DFT results

[r2SCAN+rVV10] K4H2S (space group R-3m): computed band gap = 3.12 eV
[HSE06] Na4SrSI4 (space group P42/m): computed band gap = 4.35 eV
[PBE] LaYO3 (lanthanum yttrium oxide) (space group P-6m2): computed band gap = 1.61 eV
[HSE06] BeGa2Te4 (beryllium gallium telluride) (space group I-4): computed band gap = 1.64 eV
[DD-r2SCANH with spin-orbit coupling] SrC4O4 (space group C2/c): computed band gap = 5.42 eV
[GW (G₀W₀@PBE)] InAlN2 (indium aluminum nitride) (space group P3m1): computed band gap = 1.82 eV; vs experiment: Al0.5In0.5N (alloy, wurtzite, P63mc): optical gap = 2.56 eV (film, sputtered on sapphire, degenerate n-type 10^20-10^21 cm-3, Burstein-Moss shifted)
[r2SCAN] SrBiO3 (strontium bismuth oxide) (space group R3): computed band gap = 0.79 eV
[G0W0 with spin-orbit coupling] melilite-type Y2Be2SiO7: computed band gap = 8.01 eV